DFT results

With GFN1-xTB (tight binding), we obtain for Al3P2As (P6_3mc) an elastic constant C44 of 27.79 GPa, a Poisson's ratio (Hill average) of 0.288, a Vickers hardness (empirical estimate) of 5.148 GPa, a longitudinal speed of sound in a polycrystal of 6.384 km/s, a transverse speed of sound in a polycrystal of 3.483 km/s and an elastic Debye temperature of 416.2 K.
Calculations on AlGaSb2 (P3m1) with PET-OMAD-S (machine-learned potential) yield an elastic constant C44 of 22.57 GPa, a Poisson's ratio (Hill average) of 0.271, a Vickers hardness (empirical estimate) of 3.973 GPa, a longitudinal speed of sound in a polycrystal of 4.135 km/s, a transverse speed of sound in a polycrystal of 2.317 km/s and an elastic Debye temperature of 250.4 K. When Al0.5Ga0.5Sb (alloy, F-43m) is measured, the Knoop hardness is 335 kgf/mm² (polycrystal).
Calculations on Al4Ta2Zr (I4/mmm) with SevenNet-0 (machine-learned potential) yield an elastic constant C44 of 10.37 GPa, a Poisson's ratio (Hill average) of 0.420, a longitudinal speed of sound in a polycrystal of 4.646 km/s, a transverse speed of sound in a polycrystal of 1.727 km/s and an elastic Debye temperature of 222.4 K.
Calculations on Mo3Co2NiSi3 (P3m1) with PET-OMat-S (machine-learned potential) yield an elastic constant C44 of 57.85 GPa, a Poisson's ratio (Hill average) of 0.396, a longitudinal speed of sound in a polycrystal of 5.750 km/s, a transverse speed of sound in a polycrystal of 2.390 km/s and an elastic Debye temperature of 331.0 K.
Calculations on CuW4Ta5 (P4/mmm) with EAM (force field) yield an elastic constant C44 of 106.4 GPa, a Poisson's ratio (Hill average) of 0.309, a longitudinal speed of sound in a polycrystal of 4.350 km/s, a transverse speed of sound in a polycrystal of 2.284 km/s and an elastic Debye temperature of 299.1 K.
With MACE-MPA-0 (machine-learned potential), we obtain for RuPbTeO6 (P312) an elastic constant C44 of 32.93 GPa, a Poisson's ratio (Hill average) of 0.298, a longitudinal speed of sound in a polycrystal of 4.402 km/s, a transverse speed of sound in a polycrystal of 2.359 km/s and an elastic Debye temperature of 318.5 K.
Calculations on Al4Cu5Pt (P3m1) with SevenNet-l3i5 (machine-learned potential) yield an elastic constant C44 of 37.15 GPa, a Poisson's ratio (Hill average) of 0.359, a longitudinal speed of sound in a polycrystal of 4.893 km/s, a transverse speed of sound in a polycrystal of 2.292 km/s and an elastic Debye temperature of 320.1 K.
Calculations on MgHgMn2Te4 (R3m) with HSE06 (remark: not the ground state) yield an elastic constant C44 of 11.90 GPa, a largest spin moment on one atom of 4.693 μB, a Poisson's ratio (Hill average) of 0.344, a longitudinal speed of sound in a polycrystal of 3.339 km/s, a transverse speed of sound in a polycrystal of 1.628 km/s and an elastic Debye temperature of 168.5 K.
Calculations on CaMgGe2Al (I-4m2) with MACE-MPA-0 (machine-learned potential) yield an elastic constant C44 of 1.31 GPa and a Poisson's ratio (Hill average) of 0.412.
Calculations on MoNi3Ag4 (R3m) with PET-OMat-S (machine-learned potential) yield an elastic constant C44 of 40.05 GPa, a Poisson's ratio (Hill average) of 0.378, a longitudinal speed of sound in a polycrystal of 4.316 km/s, a transverse speed of sound in a polycrystal of 1.909 km/s and an elastic Debye temperature of 260.9 K.
With PET-MAD-S 1.6 (machine-learned potential), we obtain for AgNaC2 (P4/mmm) an elastic constant C44 of 5.45 GPa and a Poisson's ratio (Hill average) of 0.282.
With MACE-MPA-0 (machine-learned potential), we obtain for UAsTe (P4/nmm) an elastic constant C44 of 44.15 GPa, a Poisson's ratio (Hill average) of 0.279, a longitudinal speed of sound in a polycrystal of 3.481 km/s, a transverse speed of sound in a polycrystal of 1.929 km/s and an elastic Debye temperature of 218.7 K.
With r2SCAN, we obtain for AgHf2N3 (P-3m1) (on the lattice of NaHf2N3) an elastic constant C44 of -39.56 GPa.
With PET-OMAD-S (machine-learned potential), we obtain for Al3Rh2Ru (P4/mmm) an elastic constant C44 of 112.9 GPa, a Poisson's ratio (Hill average) of 0.264, a longitudinal speed of sound in a polycrystal of 6.436 km/s, a transverse speed of sound in a polycrystal of 3.643 km/s and an elastic Debye temperature of 511.7 K.
With SevenNet-0 (machine-learned potential), we obtain for Sc4HfTaCo6 (I4/mmm) an elastic constant C44 of 25.13 GPa, a Poisson's ratio (Hill average) of 0.405, a longitudinal speed of sound in a polycrystal of 4.504 km/s, a transverse speed of sound in a polycrystal of 1.798 km/s and an elastic Debye temperature of 245.0 K.